Calculated properties

Au3Nb12Ta [#47]
functional: r2SCAN
states at the Fermi level per eV per atom of its element (Ta 5d): 0.73
states at the Fermi level per eV per atom of its element (Nb 4d): 1.17
states at the Fermi level per eV per atom of its element (Au 5d): 0.25

Ni2Al [C2/m]
functional: r2SCAN
states at the Fermi level: 0.44 per eV per atom

ordered Na2AuSb0.5As0.5 [#38]
functional: r2SCAN
energy above hull: 5 meV/atom
cohesive energy: 2.64 eV/atom
density: 5.89 g/cm³
formation energy with spin-orbit coupling: -0.563 eV/atom

Fe2CdI8 [#12]
functional: r²SCAN+U+rVV10
largest spin moment within a sphere: 3.80 μB

Ni6CoPd [#25]
functional: PBEsol
density of states within about 0.2 eV of the Fermi level: 1.587 states/eV per atom
spin polarisation near the Fermi level: -78.24 %
largest spin moment on one atom: 1.813 μB

VNpI6 [#162]
functional: r²SCAN+U+rVV10
quadrupole coupling size (I): 386 MHz
highest NQR line (I): 111 MHz

NaK2BP2 [#12]
functional: r²SCAN+rVV10 and r²SCAN
strongest infrared line: 1148 cm-1
strongest infrared line's intensity: 936 km/mol
total infrared intensity: 2529 km/mol
highest polar longitudinal frequency: 1177 cm-1

MnCs3I5 [#140]
functional: r²SCAN+U+rVV10
bulk over shear modulus: 1.70
longitudinal sound speed: 2.18 km/s
transverse sound speed: 1.25 km/s
mean sound speed: 1.39 km/s
Debye temperature: 115 K
minimum lattice thermal conductivity: 0.20 W/(m K)

Pt2TaTi [#123]
functional: r2SCAN
mean Bader basin volume (Ti): 9.6 Å³
mean Bader basin volume (Ta): 14.0 Å³
mean Bader basin volume (Pt): 19.5 Å³

LiH3Se2O6 [#7]
functional: r2SCAN
energy of formation: -1.10 eV per atom
observed: formation enthalpy -1371.7 kJ/mol, or -1.1847 eV/atom (single crystal, 298.15 K, solution calorimetry)

NiCoSrP2 [#119]
functional: r2SCAN
remark: metallic, and in good metals electrons carry most of the heat
bulk over shear modulus: 1.67
longitudinal sound speed: 5.44 km/s
transverse sound speed: 3.14 km/s
mean sound speed: 3.49 km/s
Debye temperature: 406 K
minimum lattice thermal conductivity: 1.0 W/(m K)

V3Au2 [I4/mmm], dilute Rh solute
functional: r2SCAN
remark: it replaces Au
heat of solution at saturation: 0.71 eV
change of volume: -4.6 Å³ per solute atom